monoclinic GaZn₃Sr₄ [Pm, monoclinic]; r2SCAN; total magnetic moment: 0.5 μB/formula unit
Rb2Co3S4 [Ibam]; r2SCAN; net magnetic moment: 0.00 μB per formula unit